Calculated properties

formula, symmetry, theory, ΔHf [eV atom⁻¹]
BaCa(CO3)2, P321, r²SCAN, -2.44